First-principles data

orthorhombic La$_2$Au$_3$Ag (#25), fixed La$_2$Au$_3$Cu cell by EV93 -> DOS near E$_F$ (about ±0.2 eV) 0.724 states/eV per atom
orthorhombic Na$_2$LiVO$_4$ (#31) by r²SCAN -> electric field gradient V$_{zz}$ at Na -1.14 ×10²¹ V/m², asymmetry parameter η of the Na EFG tensor 0.32, Na quadrupolar coupling constant C$_Q$ (absolute value) 2.87 MHz, frequency of the uppermost Na NQR line 1.46 MHz, electric field gradient V$_{zz}$ at Li 0.066 ×10²¹ V/m², asymmetry parameter η of the Li EFG tensor 0.31
YCoP (P63/mmc) by r²SCAN + SOC -> magnetic anisotropy constant K -0.64 MJ/m³, magnetocrystalline anisotropy energy -0.20 meV per magnetic atom, spin magnetization 0.13 T
tetragonal V$_3$CrNi$_{12}$ (#123) by r²SCAN -> V–Ni nearest-neighbor distance 2.42 Å, d$_{NN}$(Ni–Ni) 2.47 Å, Cr–Ni nearest-neighbor distance 2.50 Å
Y2Cu4Ga3Sn (P-4m2) by r²SCAN -> hyperbolic window width 0.00 eV, average interband ε₂ between 800 and 2500 nm 29
tetragonal Ag$_2$ZnSiSe$_4$ (#82) by r²SCAN -> elastic stiffness C11 77.4 GPa, elastic stiffness C12 50.8 GPa, elastic stiffness C13 49.5 GPa, elastic stiffness C33 64.9 GPa, elastic stiffness C44 17.5 GPa, elastic stiffness C66 25.0 GPa
monoclinic ordered Sn$_{0.5}$Ge$_{0.25}$Si$_{0.25}$ (#5), +2.4% strain along the [100] axis, no transverse cell relaxation by GFN1-xTB (tight binding) -> lowest ω$_{opt}$(Γ) (< 0 if imaginary) 33.21 cm-1
monoclinic MoRh (#10) by PET-OMat-S (machine-learned potential) -> mean atomic volume 14.7 Å³ per atom
amorphous niobium lanthanum silicon oxide (Nb$_{0.73}$La$_{0.2}$Si$_{0.07}$O$_{2.265}$) by r²SCAN+rVV10 (remark: a learned potential made the glass) -> harmonic phonon specific heat at 500 K 0.536 kJ/(kg K), harmonic phonon specific heat at 600 K 0.556 kJ/(kg K)
rhombohedral ZrGeO$_3$ (#148) by derived from AMSET without the carriers' screening of phonons (r²SCAN's bands fitted to HSE06's, with spin-orbit coupling), and from the phonons' Boltzmann equation (r²SCAN+rVV10) -> figure of merit zT at 900 K and optimal hole doping, with κ$_l$ scaled from its 300 K value 0.089
orthorhombic Cs$_2$CdSn$_3$Se$_8$ (#19), Cd-site Li (Li$_\text{Cd}$) by r²SCAN+rVV10 with HSE06 band edges (remark: further charges may be stable) -> ZPL energy for electron capture by the 0 charge state 1.19 eV, Franck-Condon shift d$_{FC}$ for capture of an electron by a center of charge 0 0.81 eV, mean energy of the phonons coupled to electron capture by a center of charge 0 16 meV, S (Huang–Rhys, lower bound) for e⁻ capture at q = 0 49.9, classical nonradiative multiphonon (NMP) barrier for electron capture in charge state 0 0.05 eV
BaVSe4 (P-1) by r²SCAN (remark: the magnetic order is undecided) -> total magnetic moment per atom 0.05 Bohr magnetons per atom
Sr2SnS5 (P21212) by r²SCAN -> d$_{NN}$(S–S) 2.08 Å, Sn–S nearest-neighbor distance 2.40 Å, Sr–S nearest-neighbor distance 3.02 Å
hexagonal ordered Ba$_{0.25}$Ca$_{0.75}$Se (#194), neutral Ca self-interstitial (Ca$_\text{i}$), supercell size: 48 atoms by r²SCAN -> maximum host-atom displacement Δr$_{max}$ 0.535 Å
RbK2BiBr6 (R3) by r²SCAN+rVV10 -> K$_0$ 14 GPa
orthorhombic NbPdPt (#63) by r²SCAN -> Pd quadrupolar coupling constant C$_Q$ (absolute value) 72.8 MHz, frequency of the uppermost Pd NQR line 19.5 MHz
rhombohedral Ta$_6$Nb$_6$Pd$_3$Pt (#146) by mBEEF (remark: doubtful: it includes the strain energy of another functional's geometry) -> energy relative to the composition-weighted average of Ta$_3$Nb$_3$Pt$_2$ and Ta$_3$Nb$_3$Pd$_2$ in their R32 forms -0.365 meV per atom
triclinic KPdH$_2$Cl$_8$ (#2) by r²SCAN+rVV10 -> formation energy per atom -0.82 eV atom⁻¹
tetragonal HfNi$_5$Si (#123) by r²SCAN -> Hf-5d N(E$_F$) per eV per Hf atom 0.087, Ni-3d N(E$_F$) per eV per Ni atom 0.19, Si-3p N(E$_F$) per eV per Si atom 0.27
hexagonal Cs$_3$Fe$_2$F$_9$ (#194) by r²SCAN+U (remark: the magnetic order is undecided) -> highest magnetic moment on any atom 3.99 μ_B, spontaneous magnetization 0.00 T, min(E$_{non}$-FM) − E$_{FM}$ 0.0 meV per magnetic atom
triclinic AgPH$_2$Se$_4$ (#1) by r²SCAN -> energy above the convex hull 27 meV per atom, E$_{coh}$ 2.69 eV atom⁻¹, ρ 4.02 g/cm^3
trigonal La$_2$GeBrCl (#156) by r²SCAN+rVV10 -> average electron effective mass 0.42 m₀
monoclinic TaWRu$_4$Rh$_2$ (#12) by GGA-PBEsol -> formation energy per atom -0.23 eV atom⁻¹
orthorhombic TlBr$_2$Cl (#52) by r²SCAN+rVV10 -> electric field gradient V$_{zz}$ at Tl -14.7 ×10²¹ V/m², asymmetry parameter η of the Tl EFG tensor 0.07, electric field gradient V$_{zz}$ at Br -34.6 ×10²¹ V/m², asymmetry parameter η of the Br EFG tensor 0.77, Br quadrupolar coupling constant C$_Q$ (absolute value) 258 MHz, frequency of the uppermost Br NQR line 141 MHz